{"compound": "SbF5 (antimony pentafluoride)", "space_group": "I4/m", "method": "HSE06+D3", "cell volume per atom [A^3/atom]": 15}
{"compound": "Sr3Cu4Sn4", "space_group": "Immm", "method": "r2SCAN meta-GGA", "mean Bader charge on strontium atoms [e]": 1.40, "mean Bader charge on copper atoms [e]": -0.43, "mean Bader charge on tin atoms [e]": -0.62}